Simulation summary

Compound  Symmetry  Theory  Field gradient Vzz (At) [×10²¹ V/m²]  Field gradient's asymmetry (At)
AtBr$_{3}$K$_{4}$  No. 65  r2SCAN+rVV10  -4.81  0.97